| formula | symmetry | system | method | remark | energy to exchange two nearby atoms [eV] |
|---|---|---|---|---|---|
| ordered W$_{0.875}$Mo$_{0.125}$Se$_{2}$ | P-6m2, No. 187 | Mo and W on each other's sites, charge: 0 | r2SCAN+rVV10 | - | 0.00 |
| SrPtIn | Pnma | In and Pt on each other's sites, charge: 0 | DFT-r2SCAN | - | 1.60 |
| spinel Mg$_{2}$GeO$_{4}$ | - | Ge and Mg on each other's sites, charge: 0 | DFT-r2SCAN | - | 2.57 |
| ordered Ge$_{0.125}$Si$_{0.875}$O$_{2}$ | P3$_{1}$21, No. 152 | Ge and Si on each other's sites, charge: 0 | DFT-r2SCAN | - | -0.07 |
| Sb$_{2}$AsS$_{2}$ | C2/m, No. 12 | As and Sb on each other's sites, charge: 0 | r2SCAN+rVV10 | - | 0.29 |
| tetragonal scheelite BiVO$_{4}$ | I4$_{1}$/a, No. 88 | Bi and V on each other's sites, charge: 0 | DFT-r2SCAN | ends as another defect, in which an exchanged atom lies far from the site that it was given | 2.56 |
| SnGe | F-43m | Ge and Sn on each other's sites, charge: 0 | DFT-r2SCAN | - | 0.16 |
| Co$_{3}$Ge$_{2}$ (cobalt germanide) | R-3m, No. 166 | Co and Ge on each other's sites, charge: 0 | DFT-r2SCAN | - | 1.83 |
| chalcopyrite ZnSnP$_{2}$ | I-42d, No. 122 | Sn and Zn on each other's sites, charge: 0 | DFT-r2SCAN | - | 0.81 |
| Sc3IrC4 | Immm | Ir and Sc on each other's sites, charge: 0 | DFT-r2SCAN | - | 3.52 |
| Co$_{2}$TiSi (cobalt titanium silicide) | Fm-3m, No. 225 | Si and Ti on each other's sites, charge: 0 | DFT-r2SCAN | - | 2.72 |
| YZnSn intermetallic | P6$_{3}$/mmc, No. 194 | Sn and Zn on each other's sites, charge: 0 | DFT-r2SCAN | - | 1.33 |
| Y$_{4}$C$_{5}$ (yttrium carbide) | Pbam, No. 55 | C and Y on each other's sites, charge: 0 | DFT-r2SCAN | ends as another defect, in which an exchanged atom lies far from the site that it was given | 7.42 |
| kesterite Ag₂GeS₄Zn | I4̄, tetragonal | Ag/Zn site exchange, charge: 0 | DFT-r2SCAN | - | 0.57 |
| BaCoOS | Cmcm, No. 63 | Ba and Co on each other's sites, charge: 0 | DFT-r2SCAN | ends as another defect, in which an exchanged atom lies far from the site that it was given | 4.39 |
| Ni2GeO4 | Fd-3m | Ge and Ni on each other's sites, charge: 0 | r2SCAN+U | - | 2.69 |
| Y3CuSnS7 | P63 | Sn and Y on each other's sites, charge: 0 | DFT-r2SCAN | - | 2.46 |
| GeSi3 | P-4m2 | Ge and Si on each other's sites, charge: 0 | DFT-r2SCAN | - | -0.02 |
| YBiO4 | P2/c | Bi and Y on each other's sites, charge: 0 | DFT-r2SCAN | - | 1.58 |
| SrRuO$_{3}$ (strontium ruthenium oxide) | C222$_{1}$, No. 20 | Ru and Sr on each other's sites, charge: 0 | DFT-r2SCAN | ends as another defect, in which an exchanged atom lies far from the site that it was given | 4.51 |